First-principles data

crystal; symmetry; system; functional; remark; result
AlBiCd2O6; R3; -; PBEsol; -; computed lowest direct band-gap energy E_dir 0.350 eV
Ni3Si; Pm-3m; dilute B solute on Si's site; r2SCAN; with a chemical potential of -1.75 eV for the replaced atom; solution enthalpy referenced to the pure solute element 0.66 eV